{"compound": "Li4NbCu3O8", "space_group": "C2/m", "method": "MACE-MPA-0 (machine-learned potential)", "unit cell volume [Å³]": 319.8, "number of formula units Z": 2, "volume per atom [Å³]": 9.994}
{"compound": "K₂Fe₂(SO₄)₃", "space_group": "P2₁2₁2₁, #19", "method": "r²SCAN+U", "unit cell volume [Å³]": 1000, "number of formula units Z": 4}
{"compound": "CaMnFeGe₂ (calcium manganese iron germanide)", "space_group": "I-4m2, #119", "method": "r2SCAN", "unit cell volume (10 atoms) [Å³]": 179.8, "volume per atom [Å³]": 17.98}
{"compound": "CdIn₄P₄Se", "space_group": "R3m, #160", "method": "MACE-MPA-0 (machine-learned potential)", "unit cell volume (hexagonal axes) [Å³]": 816.1, "number of atoms in the cell": 30}
{"compound": "Ru-Zn compound Ru₃Zn", "space_group": "P-6m2, #187", "method": "MACE-MPA-0 (machine-learned potential)", "unit cell volume [Å³]": 55.61, "number of atoms in the cell": 4, "volume per atom [Å³]": 13.90}
{"compound": "LiAlSeS", "space_group": "Cc", "method": "HSE06", "unit cell volume [Å³]": 344.3, "number of formula units Z": 4}
{"compound": "WMo", "space_group": "Imma", "method": "r2SCAN", "unit cell volume [Å³]": 126.2, "number of formula units Z": 4}
{"compound": "ZrSnSiO₆", "space_group": "P2/c, #13", "method": "r2SCAN", "unit cell volume [Å³]": 850.3, "number of atoms in the cell": 72}
{"compound": "HgAs2", "space_group": "P63/mmc", "method": "r2SCAN", "unit cell volume (6 atoms) [Å³]": 168.5}
{"compound": "Sr₅Si₂I₂", "space_group": "Cmce, #64", "method": "r²SCAN+rVV10", "unit cell volume [Å³]": 1305, "number of atoms in the cell": 36}
{"compound": "Zr₂InAs (zirconium indium arsenide)", "space_group": "R3m, #160", "method": "r2SCAN", "unit cell volume (hexagonal axes, 12 atoms) [Å³]": 270.1}
{"compound": "LiSrAgTe₂ (lithium strontium silver telluride)", "space_group": "Pnma, #62", "method": "r²SCAN+rVV10", "unit cell volume [Å³]": 552.2, "number of atoms in the cell": 20}
{"compound": "CaLaCuGaO₅", "space_group": "Cm, #8", "method": "r²SCAN+U", "unit cell volume (36 atoms) [Å³]": 469.8, "volume per atom [Å³]": 13.05}
{"compound": "bcc elemental potassium", "method": "optB88-vdW", "unit cell volume (2 atoms) [Å³]": 123.8, "volume per atom [Å³]": 61.88}
{"compound": "Ba2ZnAs2", "space_group": "Ibam", "method": "r²SCAN+rVV10", "unit cell volume [Å³]": 604.0, "number of formula units Z": 4, "volume per atom [Å³]": 30.20}
{"compound": "Ba₂BiHgO₆ (barium bismuth mercury oxide)", "space_group": "I4/m, #87", "method": "r2SCAN", "unit cell volume (Z = 2) [Å³]": 316.8, "volume per atom [Å³]": 15.84}
{"compound": "Ag₃Cu₃Sb₂ (silver copper antimonide)", "space_group": "Pmm2, #25", "method": "PBE", "unit cell volume [Å³]": 145.8, "number of formula units Z": 1}
{"compound": "BaNbS₃ (barium niobium sulfide)", "space_group": "P6₃/mmc, #194", "method": "r2SCAN", "unit cell volume [Å³]": 237.6, "number of formula units Z": 2}
{"compound": "KUO₂S", "space_group": "P4mm, #99", "method": "r2SCAN", "unit cell volume [Å³]": 97.95, "number of atoms in the cell": 5, "volume per atom [Å³]": 19.59}
{"compound": "Sc₃ZnN (scandium zinc nitride)", "space_group": "Cmcm, #63", "method": "PBEsol", "unit cell volume (Z = 4) [Å³]": 330.3}
{"compound": "TaN (tantalum(III) nitride)", "space_group": "I4₁md, #109", "method": "PBEsol", "unit cell volume [Å³]": 85.25, "number of atoms in the cell": 8}
{"compound": "Y₇Ni₂Te₂ (yttrium nickel telluride)", "space_group": "Imm2, #44", "method": "HSE06", "unit cell volume (Z = 2) [Å³]": 585.0}
{"compound": "WC-type molybdenum monocarbide", "method": "r2SCAN", "unit cell volume (Z = 1) [Å³]": 20.68}
{"compound": "CdHgSSe", "space_group": "R3m", "method": "PBE", "unit cell volume (hexagonal axes) [Å³]": 340.5, "number of formula units Z": 3}
{"compound": "LiHfIrGe (lithium hafnium iridium germanide)", "space_group": "F-43m, #216", "method": "PBEsol", "unit cell volume (Z = 4) [Å³]": 238.2}
{"compound": "Y₃Mg₃NiSi₂ (yttrium magnesium nickel silicide)", "space_group": "P-62m, #189", "method": "r2SCAN", "unit cell volume (Z = 1) [Å³]": 188.9}
{"compound": "Ra₂BaPoO₆", "space_group": "C2/m, #12", "method": "HSE06", "unit cell volume (20 atoms) [Å³]": 370.0}
{"compound": "CuZnO₂ (copper zinc oxide)", "space_group": "P4/nmm, #129", "method": "PBEsol", "unit cell volume [Å³]": 100.6, "number of formula units Z": 2, "volume per atom [Å³]": 12.58}
{"compound": "TiPd2Cu4", "space_group": "C2/m", "method": "PBEsol", "unit cell volume [Å³]": 180.1, "number of formula units Z": 2, "volume per atom [Å³]": 12.87}
{"compound": "HfCo₃B (hafnium cobalt boride)", "space_group": "Pm-3m, #221", "method": "PBEsol", "unit cell volume (Z = 1) [Å³]": 55.36}
{"compound": "AgHgSbSe2", "space_group": "P21/m", "method": "r²SCAN+rVV10", "unit cell volume [Å³]": 284.2, "number of atoms in the cell": 10}
{"compound": "Co2Ni", "space_group": "C2/m", "method": "SevenNet-0 (machine-learned potential)", "unit cell volume (Z = 4) [Å³]": 130.2}